DFT results

Formula & Functional & Remark & Interlayer adhesion energy [meV/Å^2] & vdW gap width [Å] & Interfacial dipole step ΔV [eV] \\
\hline
Mo0.75W0.25Te2 on InSe & r2SCAN+rVV10 & - & 14.16 & 3.679 & -0.067 \\
bilayer with TeO$_{2}$ on top of ZrNI & r2SCAN+rVV10 & - & 14.98 & 3.305 & -0.001 \\
bilayer with CH on top of ZrSe$_{2}$ & r2SCAN+rVV10 & unreliable, as it has next to no gap & 13.7 & 2.77 & -0.444 \\